Calculated properties

r2SCAN run on ordered Mg₀.₂Cd₀.₈S (I4̄) finished: refractive index for light polarized perpendicular to the c axis = 2.244, refractive index for light polarized along the c axis = 2.244
r2SCAN run on ordered Hf₀.₂₅Zr₀.₇₅O₂ (P1) finished: index of refraction (polarization at polar angle 4° from z, azimuth −74° from x) = 2.201, index of refraction (polarization at polar angle 86° from z, azimuth 92° from x) = 2.211, index of refraction (polarization at polar angle 89° from z, azimuth −178° from x) = 2.265